{"formula": "MnLaP2", "sg": "R-3m", "xc": "DFT-r2SCAN", "cell volume V (hexagonal axes, Z = 3) [Å³]": 246.1, "volume per atom [Å³]": 20.51}
{"formula": "PaRbS3", "sg": "R-3", "xc": "HSEsol", "cell volume V (hexagonal axes) [Å³]": 935.1, "number of formula units Z": 6, "volume per atom [Å³]": 31.17}
{"formula": "HgAg2SiTe4", "sg": "I-42m", "xc": "PET-OMAD-S (machine-learned potential)", "cell volume V [Å³]": 492.9, "number of formula units Z": 2}
{"formula": "SnPtS4", "sg": "P-3m1", "xc": "PET-OMAD-S+D3(BJ) (machine-learned potential)", "remark": "doubtful: it relaxed to a cell whose proportions differ from the given one's by over 8%", "cell volume V [Å³]": 109.8, "number of atoms in the cell": 6}
{"formula": "AgNaSe", "sg": "I4/mmm", "xc": "DFT-PBE", "cell volume V (24 atoms) [Å³]": 780.1}
{"formula": "half-Heusler PtMgSb", "sg": "F-43m", "xc": "r2SCAN+rVV10", "cell volume V [Å³]": 246.6, "number of atoms in the cell": 12}
{"formula": "Hf2Hg3Cs2S8", "sg": "P-1", "xc": "DFT-r2SCAN", "cell volume V [Å³]": 452.6, "number of formula units Z": 1}
{"formula": "Sc2Ba2O5", "sg": "P4/mmm", "xc": "DFT-PBEsol", "cell volume V [Å³]": 138.4, "number of formula units Z": 1}
{"formula": "Ir4As4TeSe3", "sg": "R3", "xc": "DFT-PBEsol", "cell volume V (hexagonal axes) [Å³]": 649.6, "number of formula units Z": 3, "volume per atom [Å³]": 18.05}
{"formula": "Ga6IrCo", "sg": "Pmn21", "xc": "SCAN", "cell volume V (Z = 2) [Å³]": 258.0, "volume per atom [Å³]": 16.13}
{"formula": "SnAl4Co5", "sg": "P4/mmm", "xc": "MACE-MPA-0 (machine-learned potential)", "cell volume V (10 atoms) [Å³]": 122.4}
{"formula": "AgPd", "sg": "Fddd", "xc": "r2SCAN+D3(BJ)", "cell volume V (Z = 8) [Å³]": 250.6}
{"formula": "Sn2Pt3Sr", "sg": "P6/mmm", "xc": "TM", "cell volume V [Å³]": 124.1, "number of formula units Z": 1}
{"formula": "SnPbTe2", "sg": "R3m", "xc": "DFT-PBEsol", "cell volume V (hexagonal axes) [Å³]": 395.4, "number of atoms in the cell": 12}
{"formula": "Zn2AgAu2Ca", "sg": "P-3m1", "xc": "DFT (LDA)", "cell volume V [Å³]": 106.8, "number of formula units Z": 1}
{"formula": "Hf2Rh", "sg": "I4/mcm", "xc": "DFT-PBEsol", "cell volume V (12 atoms) [Å³]": 227.7}